* InAlTeO6 (space group P-31c, No. 163), electron transport: r2SCAN + spin-orbit coupling thermoelectric power at 900 K and a carrier density of 1e+18 cm⁻³ -486 μV K⁻¹, thermoelectric power at 900 K and a carrier density of 1e+19 cm⁻³ -291 μV K⁻¹, thermoelectric power at 900 K and a carrier density of 1e+20 cm⁻³ -120 μV K⁻¹
* WMo3Te2Se6 (space group P3m1, No. 156), electron transport: HSE06 + spin-orbit coupling thermoelectric power at 900 K and a carrier density of 1e+18 cm⁻³ -323 μV K⁻¹, thermoelectric power at 900 K and a carrier density of 1e+19 cm⁻³ -457 μV K⁻¹, thermoelectric power at 900 K and a carrier density of 1e+20 cm⁻³ -280 μV K⁻¹, thermoelectric power at 900 K and a carrier density of 1e+21 cm⁻³ -126 μV K⁻¹
* ScIn3S6 (space group R3, No. 146), electron transport: HSE06 + spin-orbit coupling thermoelectric power at 900 K and a carrier density of 1e+18 cm⁻³ -526 μV K⁻¹, thermoelectric power at 900 K and a carrier density of 1e+19 cm⁻³ -335 μV K⁻¹, thermoelectric power at 900 K and a carrier density of 1e+20 cm⁻³ -180 μV K⁻¹, thermoelectric power at 900 K and a carrier density of 1e+21 cm⁻³ -87 μV K⁻¹
* Ag4TeO5 (space group I4/m, No. 87), electron transport: HSE06 + spin-orbit coupling thermoelectric power at 900 K and a carrier density of 1e+18 cm⁻³ -428 μV K⁻¹, thermoelectric power at 900 K and a carrier density of 1e+19 cm⁻³ -346 μV K⁻¹, thermoelectric power at 900 K and a carrier density of 1e+20 cm⁻³ -167 μV K⁻¹